Simulation summary

optB88-vdW predicts that tetragonal In4AlAs5 in I-4m2, no. 119 has a cell volume V (20 atoms) of 563.1 Å³. r²SCAN gives rhombohedral Ta5W2 in R-3m, no. 166 a cell volume (hexagonal axes) of 363.9 Å³ and a number of formula units Z of 3. LDA predicts that cubic Ni3InN in Pm-3m, no. 221 has a cell volume V of 53.90 Å³, a number of formula units Z of 1 and a volume per atom of 10.78 Å³. r²SCAN predicts that monoclinic WMoN4 in P21, no. 4 has a unit cell volume of 122.4 Å³ and a number of formula units Z of 2. r²SCAN gives monoclinic Ba2Ag2Al2Ga3Sn in C2, no. 5 a unit cell volume of 479.5 Å³, a number of formula units Z of 2 and a volume per atom of 23.97 Å³. r²SCAN predicts that monoclinic Ag3InBr2F6 in C2/m, no. 12 has a unit-cell volume of 427.2 Å³ and a number of formula units Z of 2. AM05 gives rhombohedral InAl3PSb3 in R3m, no. 160 a cell volume (hexagonal axes) of 682.2 Å³ and a number of formula units Z of 3. r²SCAN gives rhombohedral PtAu3 in R-3m, no. 166 a cell volume V (hexagonal axes) of 202.9 Å³ and a number of atoms in the cell of 12.